P-4m2 InGaSb2(100) [zincblende (110)] on F-43m ZnTe(110) / r2SCAN+rVV10 with HSE06 band edges (remark: not checked against measurements) / barrier height for holes going from InGaSb₂ to ZnTe: 0.94 eV / barrier height for electrons going from ZnTe to InGaSb₂: -0.98 eV
Nb2Co2AlBi (I-42d) / r2SCAN shifted to the HSE06 gap / no(589 nm): 6.96 / refractive index for 589 nm light polarised parallel to the c-axis: 6.93
tetragonal MoZnSr₂O₆, lanthanum substituting for strontium / r2SCAN with HSE06 band edges (remark: further charges may be stable) / donor level (0/+) above Ev: 3.03 eV / donor level (0/+) below Ec: 0.62 eV
MgMn₂P₂O₈F₂ (No. 2) / r2SCAN+U / ΔE_hull: 55 meV per atom / ρ: 3.43 g/cm³
KRbLi2ZrTe4 (P2) / PBEsol (remark: without LO-TO splitting) / highest optical phonon frequency at Γ: 372 cm-1
C₂₈H₄₀N₂ (No. 2) / r2SCAN+rVV10 shifted to the HSE06 gap / principal index of refraction at λ = 589 nm with vibration direction 42° from c: 1.59 / principal refractive index at 589 nm (49° from a): 1.73 / refractive index at 589 nm in a direction 28° from the b axis: 1.84
MnGe₂F₆ (No. 15) / r2SCAN+U+rVV10 (remark: elastically unstable) / elastic tensor component C44: 11.6 GPa / elastic tensor component C55: 9.7 GPa / elastic tensor component C66: -4.6 GPa / elastic tensor component C15: -5.9 GPa / elastic tensor component C25: -0.3 GPa / elastic tensor component C35: -5.4 GPa
AuBaSeF (No. 67) / r2SCAN / barium electric field gradient (Vzz): -5.36 ×10²¹ V/m² / η of the EFG at Ba: 0.61 / absolute value of eQV_zz/h at the barium nucleus: 30.6 MHz / highest Ba NQR frequency: 16.2 MHz / selenium electric field gradient (Vzz): -26.2 ×10²¹ V/m² / η of the EFG at Se: 0.13